Simulation summary

formula, symmetry, functional, result
LaCuGa2, R-3m, PBEsol, "unit cell volume (hexagonal axes, 12 atoms) 241.9 Å³"
Nb3B2, P4/mbm, r2SCAN, unit cell volume 126.9 Å³; number of atoms in the cell 10; volume per atom 12.69 Å³
ordered TiSe0.5Te1.5, P3m1, r2SCAN+rVV10, volume of the unit cell 161.1 Å³; number of atoms in the cell 6
C15H12N4O, P-1, r2SCAN+rVV10, volume of the unit cell (64 atoms) 576.0 Å³
GaSF, P3m1, r2SCAN+D3(BJ), cell volume V 57.39 Å³; number of atoms in the cell 3
Mn2NbTa, P4/mmm, vdW-DF, unit cell volume 59.23 Å³; number of formula units Z 1
ordered In0.5Al0.5N, R-3m, LDA, "volume of the conventional unit cell (hexagonal axes, 12 atoms) 123.5 Å³"
Pb2CaTe3, Immm, MACE-MPA-0 (machine-learned potential), cell volume V (Z = 2) 417.5 Å³
Al5Ga2Rh4Cr2, R-3m, r2SCAN, volume of the unit cell (hexagonal axes) 558.1 Å³; number of formula units Z 3
CS2, P4_2/mnm, HSE06+D3, cell volume V (6 atoms) 186.0 Å³
IrRh4Ni, Cmc2_1, r2SCAN, cell volume V 322.6 Å³; number of formula units Z 4; volume per atom 13.44 Å³
Mn3Ca2O8, C2/m, r2SCAN+U, unit cell volume 299.8 Å³; number of atoms in the cell 26; volume per atom 11.53 Å³
In4PAs2Sb, R3m, PBEsol, volume of the unit cell (hexagonal axes) 697.1 Å³; number of formula units Z 3
MoY3O6, Ia-3, HSE06, unit-cell volume 1126 Å³; number of atoms in the cell 80
ScMgAuSn, Pmmm, r2SCAN, volume of the conventional unit cell 80.40 Å³; number of atoms in the cell 4
Mg8SeTe7, Fmm2, MACE-MPA-0 (machine-learned potential), unit cell volume 2123 Å³; number of formula units Z 4